Task: estimate the r²SCAN+U result for AsCa2NiO6 in P21/m, No. 11.
Answer: formation energy -2.1 eV atom⁻¹

Q: What does r2SCAN give for Ga2MgNi2 in P-3m1, No. 164?
A: The formation energy is -0.3 eV atom⁻¹.

Q: What does r2SCAN give for CoLaN3 in Cmmm, No. 65?
A: The formation energy is -0.6 eV atom⁻¹.

Q: What does TM give for CaCuY2 in P4/mmm, No. 123?
A: The formation energy is 0.0 eV atom⁻¹.

Q: What does rev-vdW-DF2 give for O5Zr in Cmcm, No. 63?
A: The formation energy is -1.2 eV atom⁻¹.

Task: estimate the r2SCAN result for PdS2Tl2 in Cmc21, No. 36.
Answer: formation energy -0.4 eV atom⁻¹

Q: What does r2SCAN give for Cr3SnN in Pm-3m?
A: The formation energy is -0.2 eV atom⁻¹.

Q: What does r2SCAN give for FePb3Zr5 in P63/mcm, No. 193?
A: The formation energy is -0.3 eV atom⁻¹.

Task: estimate the LDA result for HLiRb2Te in P4/mmm, No. 123.
Answer: formation energy -0.6 eV atom⁻¹

Q: What does r²SCAN+U+rVV10 give for KPbCo2Br8 in R-3?
A: The formation energy is -0.8 eV atom⁻¹.

Q: What does r²SCAN+rVV10 give for TiSe3 in P21/m?
A: The formation energy is -1.0 eV atom⁻¹.

Task: estimate the r2SCAN result for AgF4Pd in C2/c, No. 15.
Answer: formation energy -1.4 eV atom⁻¹

Task: estimate the r2SCAN result for AlNiTm in P-62m, No. 189.
Answer: formation energy -0.6 eV atom⁻¹

Q: What does r²SCAN+rVV10 give for AlFeNb6 in Pm-3, No. 200?
A: The formation energy is -0.1 eV atom⁻¹.

Q: What does r²SCAN+D3(BJ) give for HfS6SnTi in R3, No. 146?
A: The formation energy is -1.3 eV atom⁻¹.

Q: What does PBEsol give for BaBi2GaLi in I-4m2, No. 119?
A: The formation energy is -0.6 eV atom⁻¹.